DFT results

crystal  symmetry  functional  remark  result
Sc$_4$S$_3$  Cmmm, no. 65  r²SCAN  -  volume of the unit cell 268.8 Å³; number of atoms in the cell 14; volume per atom 19.20 Å³
MgZn$_8$  I4/mmm, no. 139  MACE-MPA-0 (machine-learned potential)  -  conventional cell volume 280.6 Å³; number of formula units Z 2; volume per atom 15.59 Å³
Co  Fm-3m  PBE  -  volume of the conventional unit cell 43.59 Å³; number of atoms in the cell 4; volume per atom 10.90 Å³
Sc$_2$AlN$_3$  Immm, no. 71  r²SCAN  -  cell volume (12 atoms) 125.7 Å³
TiPtCuZn  I$\bar{4}$m2, no. 119  PBEsol  -  unit cell volume 111.2 Å³; number of formula units Z 2; volume per atom 13.90 Å³
K2O  P42/mnm  PBE  -  unit cell volume (Z = 2) 160.8 Å³
Cu3AuAl4  P4/mmm  PET-OMat-S (machine-learned potential)  doubtful: it relaxed to a cell whose proportions differ from the given one's by over 8%  cell volume (8 atoms) 113.1 Å³
In2Ga2As3P  Cm  GFN1-xTB (tight binding)  -  volume of the unit cell 395.8 Å³; number of atoms in the cell 16; volume per atom 24.74 Å³